Calculated properties

According to PET-OMat-S (machine-learned potential), ScFeGe (P$\bar{6}$2m) has a cell volume V of 144.0 Å³ and a number of atoms in the cell of 9. According to r²SCAN, Ta$_2$MoO$_6$ (P4$_2$/mnm) has a conventional cell volume (Z = 2) of 213.1 Å³ and a volume per atom of 11.84 Å³. According to r²SCAN, Zr$_3$RhPt$_2$Zn$_3$ (P$\bar{6}$2m) has a cell volume of 153.8 Å³ and a number of atoms in the cell of 9. According to GGA-PBEsol, MgHgS$_2$ (Cm) has a volume of the unit cell of 382.4 Å³ and a number of formula units Z of 4.